First-principles data

| formula | space group | case | method | remark | 900 K Seebeck coefficient when doped to 1e+18 carriers per cubic centimeter [uV/K] | 900 K Seebeck coefficient when doped to 1e+19 carriers per cubic centimeter [uV/K] | 900 K Seebeck coefficient when doped to 1e+20 carriers per cubic centimeter [uV/K] | 900 K Seebeck coefficient when doped to 1e+21 carriers per cubic centimeter [uV/K] |
|---|---|---|---|---|---|---|---|---|
| rubidium hexafluorotitanate | P6₃mc | hole carriers | r2SCAN+SOC | The holes are so heavy that they may hop rather than move in bands, which the calculation assumes | 935 | 736 | 538 | 339 |